Computed values

trigonal Eu2CaI6 in No. 162 | r2SCAN+rVV10 | zz component of the Ca electric-field-gradient tensor in its principal axis system: 0.25 ×10²¹ V/m² | Ca quadrupolar asymmetry parameter ηQ: 0.00 | Ca quadrupolar coupling magnitude: 0.242 MHz | highest pure quadrupole resonance frequency of calcium: 0.052 MHz | zz component of the Eu electric-field-gradient tensor in its principal axis system: -0.21 ×10²¹ V/m² | Eu quadrupolar asymmetry parameter ηQ: 0.00
tetragonal Pt3SrGe in No. 129 | r²SCAN | zz component of the Sr electric-field-gradient tensor in its principal axis system: 2.40 ×10²¹ V/m² | Sr quadrupolar asymmetry parameter ηQ: 0.00 | Sr quadrupolar coupling magnitude: 17.7 MHz | highest pure quadrupole resonance frequency of strontium: 2.95 MHz | zz component of the Ge electric-field-gradient tensor in its principal axis system: -7.63 ×10²¹ V/m² | Ge quadrupolar asymmetry parameter ηQ: 0.00
Ag2AlSnS4 in I-4 | r²SCAN | zz component of the Al electric-field-gradient tensor in its principal axis system: 0.20 ×10²¹ V/m² | Al quadrupolar asymmetry parameter ηQ: 0.00 | Al quadrupolar coupling magnitude: 0.701 MHz | highest pure quadrupole resonance frequency of aluminum: 0.210 MHz | zz component of the Sn electric-field-gradient tensor in its principal axis system: -2.52 ×10²¹ V/m² | Sn quadrupolar asymmetry parameter ηQ: 0.00
orthorhombic Cr2Bi6O15 in No. 37 | r²SCAN | zz component of the Cr electric-field-gradient tensor in its principal axis system: 1.49 ×10²¹ V/m² | Cr quadrupolar asymmetry parameter ηQ: 0.24 | Cr quadrupolar coupling magnitude: 5.39 MHz | highest pure quadrupole resonance frequency of chromium: 2.72 MHz
triclinic NbTlK2Br8 in No. 2 | r2SCAN+rVV10 | zz component of the K electric-field-gradient tensor in its principal axis system: 1.73 ×10²¹ V/m² | K quadrupolar asymmetry parameter ηQ: 0.62 | K quadrupolar coupling magnitude: 2.52 MHz | highest pure quadrupole resonance frequency of potassium: 1.34 MHz | zz component of the Tl electric-field-gradient tensor in its principal axis system: -25.0 ×10²¹ V/m² | Tl quadrupolar asymmetry parameter ηQ: 0.36
SnSb3 in Pmm2 | r2SCAN+rVV10 | zz component of the Sn electric-field-gradient tensor in its principal axis system: 2.64 ×10²¹ V/m² | Sn quadrupolar asymmetry parameter ηQ: 0.00
triclinic SrCl6F2 in No. 2 | r2SCAN+rVV10 | zz component of the Sr electric-field-gradient tensor in its principal axis system: 14.7 ×10²¹ V/m² | Sr quadrupolar asymmetry parameter ηQ: 0.30 | Sr quadrupolar coupling magnitude: 109 MHz | highest pure quadrupole resonance frequency of strontium: 18.0 MHz | zz component of the F electric-field-gradient tensor in its principal axis system: 2.97 ×10²¹ V/m² | F quadrupolar asymmetry parameter ηQ: 0.80
orthorhombic GaZn5Ca2 in No. 63 | r²SCAN | zz component of the Ga electric-field-gradient tensor in its principal axis system: 4.66 ×10²¹ V/m² | Ga quadrupolar asymmetry parameter ηQ: 0.28 | Ga quadrupolar coupling magnitude: 19.3 MHz | highest pure quadrupole resonance frequency of gallium: 9.77 MHz
triclinic Rb3H2I3 in No. 2 | r2SCAN+rVV10 | zz component of the H electric-field-gradient tensor in its principal axis system: 2.94 ×10²¹ V/m² | H quadrupolar asymmetry parameter ηQ: 0.06 | H quadrupolar coupling magnitude: 0.203 MHz | highest pure quadrupole resonance frequency of hydrogen: 0.155 MHz
rhombohedral MgPbTl2O6 in No. 146 | r²SCAN | zz component of the Pb electric-field-gradient tensor in its principal axis system: 5.09 ×10²¹ V/m² | Pb quadrupolar asymmetry parameter ηQ: 0.00 | zz component of the Mg electric-field-gradient tensor in its principal axis system: 0.28 ×10²¹ V/m² | Mg quadrupolar asymmetry parameter ηQ: 0.00 | Mg quadrupolar coupling magnitude: 1.34 MHz | highest pure quadrupole resonance frequency of magnesium: 0.402 MHz
monoclinic Sc4AsTe4 in No. 12 | r2SCAN+rVV10 | zz component of the As electric-field-gradient tensor in its principal axis system: -0.37 ×10²¹ V/m² | As quadrupolar asymmetry parameter ηQ: 0.07 | As quadrupolar coupling magnitude: 2.76 MHz | highest pure quadrupole resonance frequency of arsenic: 1.38 MHz
monoclinic SnMg2I6 in No. 12 | r2SCAN+rVV10 | zz component of the Mg electric-field-gradient tensor in its principal axis system: -0.115 ×10²¹ V/m² | Mg quadrupolar asymmetry parameter ηQ: 0.82 | Mg quadrupolar coupling magnitude: 0.552 MHz | highest pure quadrupole resonance frequency of magnesium: 0.150 MHz | zz component of the Sn electric-field-gradient tensor in its principal axis system: 1.10 ×10²¹ V/m² | Sn quadrupolar asymmetry parameter ηQ: 0.46
monoclinic C6H4BrN3O4 in No. 14 | r2SCAN+rVV10 | zz component of the Br electric-field-gradient tensor in its principal axis system: 78.8 ×10²¹ V/m² | Br quadrupolar asymmetry parameter ηQ: 0.07 | Br quadrupolar coupling magnitude: 588 MHz | highest pure quadrupole resonance frequency of bromine: 294 MHz
tetragonal ZnRhHf4 in No. 123 | r²SCAN | zz component of the Rh electric-field-gradient tensor in its principal axis system: -3.61 ×10²¹ V/m² | Rh quadrupolar asymmetry parameter ηQ: 0.00 | zz component of the Zn electric-field-gradient tensor in its principal axis system: -1.62 ×10²¹ V/m² | Zn quadrupolar asymmetry parameter ηQ: 0.00 | Zn quadrupolar coupling magnitude: 4.77 MHz | highest pure quadrupole resonance frequency of zinc: 1.43 MHz
monoclinic C12H12NO2P in No. 4 | r2SCAN+rVV10 | zz component of the P electric-field-gradient tensor in its principal axis system: 2.34 ×10²¹ V/m² | P quadrupolar asymmetry parameter ηQ: 0.62 | zz component of the N electric-field-gradient tensor in its principal axis system: -11.8 ×10²¹ V/m² | N quadrupolar asymmetry parameter ηQ: 0.98 | N quadrupolar coupling magnitude: 5.85 MHz | highest pure quadrupole resonance frequency of nitrogen: 5.82 MHz
ZrGe in Cmcm | r²SCAN | zz component of the Zr electric-field-gradient tensor in its principal axis system: -1.40 ×10²¹ V/m² | Zr quadrupolar asymmetry parameter ηQ: 0.41 | Zr quadrupolar coupling magnitude: 5.95 MHz | highest pure quadrupole resonance frequency of zirconium: 1.73 MHz | zz component of the Ge electric-field-gradient tensor in its principal axis system: -6.83 ×10²¹ V/m² | Ge quadrupolar asymmetry parameter ηQ: 0.37
triclinic V2Cs5Cl12 in No. 2 | r2SCAN+U+rVV10 | zz component of the V electric-field-gradient tensor in its principal axis system: -4.41 ×10²¹ V/m² | V quadrupolar asymmetry parameter ηQ: 0.38 | V quadrupolar coupling magnitude: 5.54 MHz | highest pure quadrupole resonance frequency of vanadium: 1.17 MHz
tetragonal SnGaPt2Ba in No. 129 | r²SCAN | zz component of the Ba electric-field-gradient tensor in its principal axis system: -2.91 ×10²¹ V/m² | Ba quadrupolar asymmetry parameter ηQ: 0.00 | Ba quadrupolar coupling magnitude: 16.6 MHz | highest pure quadrupole resonance frequency of barium: 8.30 MHz | zz component of the Ga electric-field-gradient tensor in its principal axis system: 3.88 ×10²¹ V/m² | Ga quadrupolar asymmetry parameter ηQ: 0.00
monoclinic ZrY2Na2Se6 in No. 12 | r2SCAN+rVV10 | zz component of the Na electric-field-gradient tensor in its principal axis system: -0.157 ×10²¹ V/m² | Na quadrupolar asymmetry parameter ηQ: 0.08 | Na quadrupolar coupling magnitude: 0.396 MHz | highest pure quadrupole resonance frequency of sodium: 0.198 MHz | zz component of the Y electric-field-gradient tensor in its principal axis system: 1.05 ×10²¹ V/m² | Y quadrupolar asymmetry parameter ηQ: 0.17
orthorhombic Sn2MoZr8 in No. 71 | r²SCAN | zz component of the Mo electric-field-gradient tensor in its principal axis system: -14.9 ×10²¹ V/m² | Mo quadrupolar asymmetry parameter ηQ: 0.27 | Mo quadrupolar coupling magnitude: 7.94 MHz | highest pure quadrupole resonance frequency of molybdenum: 2.35 MHz | zz component of the Sn electric-field-gradient tensor in its principal axis system: 4.46 ×10²¹ V/m² | Sn quadrupolar asymmetry parameter ηQ: 0.66
rhombohedral Ba8AsP3I4 in No. 166 | r2SCAN+rVV10 | zz component of the As electric-field-gradient tensor in its principal axis system: 3.11 ×10²¹ V/m² | As quadrupolar asymmetry parameter ηQ: 0.00 | As quadrupolar coupling magnitude: 23.4 MHz | highest pure quadrupole resonance frequency of arsenic: 11.7 MHz | zz component of the P electric-field-gradient tensor in its principal axis system: 1.22 ×10²¹ V/m² | P quadrupolar asymmetry parameter ηQ: 0.14
rhombohedral ZrHf12N7 in No. 148 | r²SCAN | zz component of the Zr electric-field-gradient tensor in its principal axis system: 0.31 ×10²¹ V/m² | Zr quadrupolar asymmetry parameter ηQ: 0.00 | Zr quadrupolar coupling magnitude: 1.31 MHz | highest pure quadrupole resonance frequency of zirconium: 0.393 MHz
tetragonal V4SrO9 in No. 85 | r2SCAN+U | zz component of the Sr electric-field-gradient tensor in its principal axis system: 2.15 ×10²¹ V/m² | Sr quadrupolar asymmetry parameter ηQ: 0.00 | Sr quadrupolar coupling magnitude: 15.9 MHz | highest pure quadrupole resonance frequency of strontium: 2.64 MHz | zz component of the V electric-field-gradient tensor in its principal axis system: 6.89 ×10²¹ V/m² | V quadrupolar asymmetry parameter ηQ: 0.62
monoclinic Zn2SrSi2 in No. 11 | r²SCAN | zz component of the Sr electric-field-gradient tensor in its principal axis system: 2.45 ×10²¹ V/m² | Sr quadrupolar asymmetry parameter ηQ: 0.13 | Sr quadrupolar coupling magnitude: 18.1 MHz | highest pure quadrupole resonance frequency of strontium: 3.01 MHz
monoclinic Mo4FeMg3Sr8O24 in No. 12 | r2SCAN+U | zz component of the Fe electric-field-gradient tensor in its principal axis system: 15.4 ×10²¹ V/m² | Fe quadrupolar asymmetry parameter ηQ: 0.05
monoclinic Bi2La4PN2 in No. 12 | r2SCAN+rVV10 | zz component of the Bi electric-field-gradient tensor in its principal axis system: -75.3 ×10²¹ V/m² | Bi quadrupolar asymmetry parameter ηQ: 0.95 | Bi quadrupolar coupling magnitude: 769 MHz | highest pure quadrupole resonance frequency of bismuth: 118 MHz | zz component of the P electric-field-gradient tensor in its principal axis system: 1.26 ×10²¹ V/m² | P quadrupolar asymmetry parameter ηQ: 0.84
orthorhombic Al2YbCeO6 in No. 44 | r2SCAN+U | zz component of the Al electric-field-gradient tensor in its principal axis system: -0.27 ×10²¹ V/m² | Al quadrupolar asymmetry parameter ηQ: 0.99 | Al quadrupolar coupling magnitude: 0.948 MHz | highest pure quadrupole resonance frequency of aluminum: 0.251 MHz
tetragonal Ni5MgSc4 in No. 123 | r²SCAN | zz component of the Mg electric-field-gradient tensor in its principal axis system: 0.02 ×10²¹ V/m²
monoclinic Al2MnCuBa2F14 in No. 15 | r2SCAN+U | zz component of the Ba electric-field-gradient tensor in its principal axis system: 4.32 ×10²¹ V/m² | Ba quadrupolar asymmetry parameter ηQ: 0.86 | Ba quadrupolar coupling magnitude: 24.7 MHz | highest pure quadrupole resonance frequency of barium: 13.8 MHz | zz component of the Cu electric-field-gradient tensor in its principal axis system: -20.8 ×10²¹ V/m² | Cu quadrupolar asymmetry parameter ηQ: 0.62
C6H4Cl2N2O in C2/c | r2SCAN+rVV10 | zz component of the O electric-field-gradient tensor in its principal axis system: -15.3 ×10²¹ V/m² | O quadrupolar asymmetry parameter ηQ: 0.08 | O quadrupolar coupling magnitude: 9.49 MHz | highest pure quadrupole resonance frequency of oxygen: 2.84 MHz
SrO2 in C2/c | r²SCAN | zz component of the Sr electric-field-gradient tensor in its principal axis system: 1.75 ×10²¹ V/m² | Sr quadrupolar asymmetry parameter ηQ: 0.71 | Sr quadrupolar coupling magnitude: 12.9 MHz | highest pure quadrupole resonance frequency of strontium: 2.06 MHz | zz component of the O electric-field-gradient tensor in its principal axis system: 29.8 ×10²¹ V/m² | O quadrupolar asymmetry parameter ηQ: 0.08
orthorhombic RuCs3O3 in No. 63 | r2SCAN+rVV10 | zz component of the Ru electric-field-gradient tensor in its principal axis system: -19.2 ×10²¹ V/m² | Ru quadrupolar asymmetry parameter ηQ: 0.41 | Ru quadrupolar coupling magnitude: 214 MHz | highest pure quadrupole resonance frequency of ruthenium: 62.2 MHz